First-principles data

With rSCAN, we obtain for GaInP$_2$ in P3m1 a volume of the unit cell of 365.8 Å³ and a number of formula units Z of 4.

With r²SCAN+U, we obtain for BaCu3V2O8(OH)2 in P-1 a volume of the unit cell of 210.6 Å³ and a number of atoms in the cell of 18.

Calculations on ordered Zr$_{0.5}$Ti$_{0.5}$CoSb in P$\bar{4}$m2 with r²SCAN+rVV10 yield a volume of the unit cell (6 atoms) of 105.2 Å³.

With revPBE, we obtain for hcp Mg in P63/mmc a volume of the unit cell of 47.12 Å³, a number of atoms in the cell of 2 and a volume per atom of 23.56 Å³.

With r²SCAN+rVV10, we obtain for AlMg$_5$Ni$_6$ in Immm a volume of the unit cell (24 atoms) of 317.0 Å³ and a volume per atom of 13.21 Å³.

With MACE-MPA-0 (machine-learned potential), we obtain for ScO$_2$ (scandium dioxide) in I4$_1$/amd a volume of the unit cell (Z = 4) of 173.0 Å³.

With r2SCAN, we obtain for IrRu in Pmma a volume of the unit cell of 55.37 Å³ and a number of formula units Z of 2.

Calculations on Li2TaNbO6 in Amm2 with PBEsol yield a volume of the unit cell of 278.3 Å³, a number of formula units Z of 2 and a volume per atom of 13.91 Å³.

With r2SCAN, we obtain for Rh$_2$SiTe$_2$ in P$\bar{3}$m1 a volume of the unit cell (5 atoms) of 105.6 Å³.

Calculations on ordered NbS$_{0.5}$Se$_{1.5}$ in P3m1 with PBE+D3(BJ) yield a volume of the unit cell (6 atoms) of 123.7 Å³.

With r²SCAN+rVV10, we obtain for K6Po2Te in I4/mmm a volume of the unit cell (18 atoms) of 838.1 Å³.

Calculations on TlGaSeTe in R3m with PBE+D3(BJ) yield a volume of the unit cell (hexagonal axes, 12 atoms) of 359.5 Å³.

With PBE, we obtain for ordered Sn$_{0.5}$Ge$_{0.5}$S$_{0.5}$Te$_{0.5}$ in Cm a volume of the unit cell (8 atoms) of 217.7 Å³.

Calculations on alpha-PbO2-type SnO2 in Pbcn with PET-OMAD-S+D3(BJ) (machine-learned potential) yield a volume of the unit cell (12 atoms) of 141.0 Å³ and a volume per atom of 11.75 Å³.

With r²SCAN+rVV10, we obtain for GeNbTi in I4/mmm a volume of the unit cell (12 atoms) of 201.7 Å³.

Calculations on Ba$_4$CdHgSn$_2$ in R$\bar{3}$m with PBE yield a volume of the unit cell (hexagonal axes) of 917.7 Å³ and a number of formula units Z of 3.